When magnesium indium nitride (Mg3In3N2) (space group #164) is calculated with DFT-r2SCAN, the volume is 17.7 Å3/atom.

When LiF (space group Fm-3m) is calculated with PBE+D4, the calculated band gap is 9.22 eV. Experiment gives it a band gap of 14.0 eV (rock-salt, approximate).